DFT results

Compound, Space group, Theory, Result
CaMnSnBr6, P-31c, r2SCAN+U+rVV10, Mn spin moment magnitude (with SOC) 4.56 μ_B
Ag1 Cl6 Co1 Pu1, P-31c, r2SCAN+U, Co spin moment magnitude (with SOC) 2.67 μ_B; Pu spin moment magnitude (with SOC) 4.56 μ_B
Au1 Mn1 Pd6, P4/mmm, r2SCAN, Mn spin moment magnitude (with SOC) 4.17 μ_B
N8 Na4 Np3 Pa1, R-3m, r2SCAN, Np spin moment magnitude (with SOC) 1.82 μ_B; N spin moment magnitude (with SOC) 0.12 μ_B; net spin magnetic moment including spin–orbit interaction 5.61 μB per formula unit
Fe1 Te2 Y6, P-62m, r2SCAN+rVV10, Fe spin moment magnitude (with SOC) 2.59 μ_B; net spin magnetic moment including spin–orbit interaction 2.03 μB per formula unit
Mn2 Pd5 Pt1, Pbam, r2SCAN, Mn spin moment magnitude (with SOC) 4.14 μ_B; Pd spin moment magnitude (with SOC) 0.19 μ_B; Pt spin moment magnitude (with SOC) 0.18 μ_B; net spin magnetic moment including spin–orbit interaction 9.40 μB per formula unit
CrPt7, Fm-3m, r2SCAN, Cr spin moment magnitude (with SOC) 3.37 μ_B; net spin magnetic moment including spin–orbit interaction 4.29 μB per formula unit
Cs3 Ir1 K2 O6, C2/m, r2SCAN, Ir spin moment magnitude (with SOC) 0.70 μ_B; net spin magnetic moment including spin–orbit interaction 1.85 μB per formula unit
PuTcB4, Pbam, r2SCAN, Pu spin moment magnitude (with SOC) 3.91 μ_B
Cl6 Ga2 U1, P21/c, r2SCAN+U, U spin moment magnitude (with SOC) 1.77 μ_B; net spin magnetic moment including spin–orbit interaction 1.91 μB per formula unit
Cs1 Fe1 O6 Os1, P312, r2SCAN+U, Fe spin moment magnitude (with SOC) 3.92 μ_B
F6 Na1 Np1 Tl1, P-31c, r2SCAN, Np spin moment magnitude (with SOC) 2.45 μ_B